compound, symmetry, theory, result
Sc3TaFe8, R3m, r²SCAN, unit cell volume (hexagonal axes) 511.9 Å³; number of formula units Z 3
VFe3, P4/mmm, r²SCAN, unit cell volume 48.40 Å³; number of formula units Z 1
Yb2PdAuSb2, P-4m2, r²SCAN, unit cell volume (6 atoms) 146.9 Å³
LaFe6Si6, P6/mmm, r²SCAN, unit cell volume (Z = 1) 176.4 Å³
Co3Sn2S2, R-3m, GGA-PBEsol, "unit cell volume (hexagonal axes, Z = 3) 314.6 Å³"
Zn4TeSeS2, I-4, r²SCAN, unit cell volume 358.2 Å³; number of formula units Z 2
AgSbF4, C2221, r2SCAN+rVV10, unit cell volume 373.0 Å³; number of formula units Z 4
Ag5SeF4, I4/m, r²SCAN, unit cell volume 315.2 Å³; number of atoms in the cell 20; volume per atom 15.76 Å³
B2AsN, P-4m2, GFN1-xTB (tight binding), unit cell volume 38.25 Å³; number of formula units Z 1; volume per atom 9.563 Å³
Ag2RuNbO6, C2, r²SCAN, unit cell volume 270.6 Å³; number of atoms in the cell 20
MgHfCuZn, F-43m, WC, unit cell volume (Z = 4) 256.5 Å³
Sc3MgGa, Cmcm, r²SCAN, unit cell volume 427.6 Å³; number of atoms in the cell 20
manganese telluride, P63/mmc, AM05, unit cell volume (Z = 2) 85.72 Å³; volume per atom 21.43 Å³
PrPaO4, P4/mmm, r²SCAN, unit cell volume 82.86 Å³; number of atoms in the cell 6; volume per atom 13.81 Å³
rock-salt indium nitride, -, PET-OMAD-S (machine-learned potential), unit cell volume 100.6 Å³; number of atoms in the cell 8; volume per atom 12.58 Å³
Hf2RhAu3, P4mm, PET-MAD-S 1.6 (machine-learned potential), unit cell volume 106.7 Å³; number of atoms in the cell 6
La3BiO3, Pnnm, r²SCAN, unit cell volume (28 atoms) 629.4 Å³
NbWS3Te, P3m1, PBE+D3(BJ), unit cell volume (Z = 1) 115.1 Å³
Ba2Nd2Cu2Ti2O11, P4/mmm, r²SCAN, unit cell volume (Z = 1) 241.5 Å³
MoMnIrSi, Imm2, GGA-PBEsol, unit cell volume 104.7 Å³; number of atoms in the cell 8; volume per atom 13.08 Å³
Cs2KOCl, P4/mmm, SevenNet-l3i5 (machine-learned potential), unit cell volume (5 atoms) 181.7 Å³
Lu2ScAlO6, I4/m, GGA-PBEsol, unit cell volume 217.3 Å³; number of formula units Z 2
TiGeSi, P21/c, PET-MAD-S 1.6 (machine-learned potential), unit cell volume (Z = 4) 178.0 Å³
BaSrTiSnO6, Pmmm, GGA-PBE, unit cell volume 134.8 Å³; number of atoms in the cell 10